Simulation summary

[r²SCAN] BaGeN2 [#64]: bulk-to-shear modulus ratio = 3.40, vl = 4.74 km s⁻¹, transverse sound velocity = 2.18 km s⁻¹, mean acoustic wave velocity = 2.46 km s⁻¹, characteristic Debye temperature Θ = 287 K, κph,min = 0.78 W m⁻¹ K⁻¹
[GGA-PBEsol] Ti2SSeTe2 [R3m] (remark: doubtful: it includes the strain energy of another functional's geometry): formation energy per atom = -0.9 eV atom⁻¹